{"formula": "(110) CeSn₃ surface", "sg": "Pm3̄m", "case": "top layer half a layer of CeSn, then 2 Sn", "xc": "r²SCAN", "moment within spheres of topmost atoms (Ce) [μB]": 1.09}
{"formula": "(0001) Co₂Ni₇ surface", "sg": "P3̄1m", "case": "top layer 3 Ni, then Co₂Ni", "xc": "r²SCAN", "moment within spheres of topmost atoms (Ni) [μB]": 0.85, "moment within spheres of topmost atoms (Co) [μB]": 2.00}
{"formula": "Ba3Cr2MoO9", "sg": "P63/mmc", "case": "(11-20) surface, ending in 2 O over O", "xc": "r²SCAN+U", "moment within spheres of topmost atoms (Cr) [μB]": 2.22}
{"formula": "(110) olivine FePO₄ surface", "sg": "Pnma", "case": "top layer half a layer of O, then Fe, half a layer of O and P", "xc": "r²SCAN+U", "moment within spheres of topmost atoms (Fe) [μB]": 3.82}
{"formula": "(101̄1) CdI2-type CoBr₂ surface", "case": "top layer half a layer of Co, then Br", "xc": "r²SCAN+U+rVV10", "moment within spheres of topmost atoms (Co) [μB]": 2.49}
{"formula": "(011) Fe₃Co surface", "sg": "Immm", "case": "top layer half a layer of Fe, then Fe and Co", "xc": "r²SCAN", "moment within spheres of topmost atoms (Fe) [μB]": 3.14, "moment within spheres of topmost atoms (Co) [μB]": 1.96}
{"formula": "(103) Ruddlesden-Popper Sr₃Fe₂O₇ surface", "case": "top layer half a layer of FeO, then half a layer of Sr, O, half a layer of FeO and O", "xc": "r²SCAN", "moment within spheres of topmost atoms (Fe) [μB]": 3.56}
{"formula": "(110) MgZnRhO₄ surface", "sg": "Imma", "case": "top layer half a layer of Zn, then MgRhO₄", "xc": "r²SCAN", "moment within spheres of topmost atoms (Rh) [μB]": 0.58}
{"formula": "(010) Sr₂YbTaO₆ surface", "sg": "P2₁/c", "case": "top layer O, then O and SrO", "xc": "r²SCAN", "moment within spheres of topmost atoms (Yb) [μB]": 0.86}
{"formula": "NiTa2O6", "sg": "P42/mnm", "case": "(001) surface, ending in half a plane of NiO2 over TaO2", "xc": "r²SCAN+U", "moment within spheres of topmost atoms (Ni) [μB]": 1.64}
{"formula": "(001) SmCrS₃ surface", "sg": "Pnma", "case": "top layer S, then Sm", "xc": "r²SCAN", "remark": "4f moments left out", "moment within spheres of topmost atoms (Cr) [μB]": 2.75}